First-principles data

Within r2SCAN+rVV10, monoclinic SrYAgTe3 (P21/m) is found to have an isochoric heat capacity (50 K) of 79.8 J/(mol K), an isochoric heat capacity (100 K) of 124.2 J/(mol K), an isochoric heat capacity (200 K) of 142.2 J/(mol K), an isochoric heat capacity (298 K) of 146.4 J/(mol K), an isochoric heat capacity (600 K) of 148.8 J/(mol K) and an isochoric heat capacity (1000 K) of 149.4 J/(mol K).
monoclinic Nd2HgO4 (C2/m) was studied in r2SCAN, where its isochoric heat capacity (50 K) equals 37.1 J/(mol K), its isochoric heat capacity (100 K) equals 77.0 J/(mol K), its isochoric heat capacity (200 K) equals 124.6 J/(mol K), its isochoric heat capacity (298 K) equals 146.3 J/(mol K), its isochoric heat capacity (600 K) equals 166.6 J/(mol K) and its isochoric heat capacity (1000 K) equals 171.5 J/(mol K).
monoclinic CsAgTeS3 (P21/c) was studied in r2SCAN+rVV10, where its isochoric heat capacity (50 K) equals 67.2 J/(mol K), its isochoric heat capacity (100 K) equals 103.8 J/(mol K), its isochoric heat capacity (200 K) equals 132.0 J/(mol K), its isochoric heat capacity (298 K) equals 141.0 J/(mol K), its isochoric heat capacity (600 K) equals 147.6 J/(mol K) and its isochoric heat capacity (1000 K) equals 148.8 J/(mol K).
triclinic BaCo(SO4)2 (P-1) was studied in r2SCAN+U, where its isochoric heat capacity (50 K) equals 48 J/(mol K), its isochoric heat capacity (100 K) equals 101 J/(mol K), its isochoric heat capacity (200 K) equals 161 J/(mol K), its isochoric heat capacity (298 K) equals 199 J/(mol K), its isochoric heat capacity (600 K) equals 258 J/(mol K) and its isochoric heat capacity (1000 K) equals 282 J/(mol K).
Within r2SCAN+rVV10, triclinic Cu(AsF6)2 (P-1) is found to have an isochoric heat capacity (50 K) of 58 J/(mol K), an isochoric heat capacity (100 K) of 130 J/(mol K), an isochoric heat capacity (200 K) of 234 J/(mol K), an isochoric heat capacity (298 K) of 288 J/(mol K), an isochoric heat capacity (600 K) of 346 J/(mol K) and an isochoric heat capacity (1000 K) of 363 J/(mol K).
trigonal BaMnTeO6 (P312) was studied in r2SCAN+U, where its isochoric heat capacity (50 K) equals 29.7 J/(mol K), its isochoric heat capacity (100 K) equals 66.6 J/(mol K), its isochoric heat capacity (200 K) equals 126.9 J/(mol K), its isochoric heat capacity (298 K) equals 164.7 J/(mol K), its isochoric heat capacity (600 K) equals 205.2 J/(mol K) and its isochoric heat capacity (1000 K) equals 216.9 J/(mol K).
Within r2SCAN, rhombohedral AgAsF6 (R-3) is found to have an isochoric heat capacity (50 K) of 54.4 J/(mol K), an isochoric heat capacity (100 K) of 84.8 J/(mol K), an isochoric heat capacity (200 K) of 132.0 J/(mol K), an isochoric heat capacity (298 K) of 159.2 J/(mol K), an isochoric heat capacity (600 K) of 187.2 J/(mol K) and an isochoric heat capacity (1000 K) of 194.4 J/(mol K).
monoclinic CoGe (C2/m) was studied in r2SCAN, where its isochoric heat capacity (50 K) equals 9.8 J/(mol K), its isochoric heat capacity (100 K) equals 27.4 J/(mol K), its isochoric heat capacity (200 K) equals 41.8 J/(mol K), its isochoric heat capacity (298 K) equals 46.0 J/(mol K), its isochoric heat capacity (600 K) equals 48.8 J/(mol K) and its isochoric heat capacity (1000 K) equals 49.6 J/(mol K).
cubic Co2Pt2O7 (Fd-3m) was studied in r2SCAN+U, where its isochoric heat capacity (50 K) equals 29 J/(mol K), its isochoric heat capacity (100 K) equals 85 J/(mol K), its isochoric heat capacity (200 K) equals 164 J/(mol K), its isochoric heat capacity (298 K) equals 206 J/(mol K), its isochoric heat capacity (600 K) equals 252 J/(mol K) and its isochoric heat capacity (1000 K) equals 266 J/(mol K).
Within r2SCAN, orthorhombic PtSnSe (Pca21) is found to have an isochoric heat capacity (50 K) of 23.1 J/(mol K), an isochoric heat capacity (100 K) of 51.0 J/(mol K), an isochoric heat capacity (200 K) of 67.5 J/(mol K), an isochoric heat capacity (298 K) of 71.4 J/(mol K), an isochoric heat capacity (600 K) of 73.8 J/(mol K) and an isochoric heat capacity (1000 K) of 74.4 J/(mol K).
Within r2SCAN+rVV10, tetragonal MgCd4S5 (I-4) is found to have an isochoric heat capacity (50 K) of 79 J/(mol K), an isochoric heat capacity (100 K) of 141 J/(mol K), an isochoric heat capacity (200 K) of 207 J/(mol K), an isochoric heat capacity (298 K) of 228 J/(mol K), an isochoric heat capacity (600 K) of 244 J/(mol K) and an isochoric heat capacity (1000 K) of 247 J/(mol K).
Within r2SCAN+rVV10, Y2GeSe4 (Fd-3m) is found to have an isochoric heat capacity (50 K) of 68.6 J/(mol K), an isochoric heat capacity (100 K) of 129.5 J/(mol K), an isochoric heat capacity (200 K) of 161.0 J/(mol K), an isochoric heat capacity (298 K) of 168.0 J/(mol K), an isochoric heat capacity (600 K) of 172.9 J/(mol K) and an isochoric heat capacity (1000 K) of 174.3 J/(mol K).
Within r2SCAN+U, KCeF4 (Pnma) is found to have an isochoric heat capacity (50 K) of 27.6 J/(mol K), an isochoric heat capacity (100 K) of 75.0 J/(mol K), an isochoric heat capacity (200 K) of 120.6 J/(mol K), an isochoric heat capacity (298 K) of 135.0 J/(mol K), an isochoric heat capacity (600 K) of 145.8 J/(mol K) and an isochoric heat capacity (1000 K) of 148.2 J/(mol K).
tetragonal Cu2InAlS4 (I-4) was studied in r2SCAN, where its isochoric heat capacity (50 K) equals 52.0 J/(mol K), its isochoric heat capacity (100 K) equals 102.4 J/(mol K), its isochoric heat capacity (200 K) equals 157.6 J/(mol K), its isochoric heat capacity (298 K) equals 177.6 J/(mol K), its isochoric heat capacity (600 K) equals 193.6 J/(mol K) and its isochoric heat capacity (1000 K) equals 197.6 J/(mol K).
monoclinic K4P2O6·4H2O (Cc) was studied in r2SCAN, where its isochoric heat capacity (50 K) equals 94 J/(mol K), its isochoric heat capacity (100 K) equals 194 J/(mol K), its isochoric heat capacity (200 K) equals 293 J/(mol K), its isochoric heat capacity (298 K) equals 353 J/(mol K), its isochoric heat capacity (600 K) equals 454 J/(mol K) and its isochoric heat capacity (1000 K) equals 509 J/(mol K).
Within r2SCAN+U, Sr3YCoO6 (R-3c) is found to have an isochoric heat capacity (50 K) of 33 J/(mol K), an isochoric heat capacity (100 K) of 98 J/(mol K), an isochoric heat capacity (200 K) of 185 J/(mol K), an isochoric heat capacity (298 K) of 224 J/(mol K), an isochoric heat capacity (600 K) of 260 J/(mol K) and an isochoric heat capacity (1000 K) of 270 J/(mol K).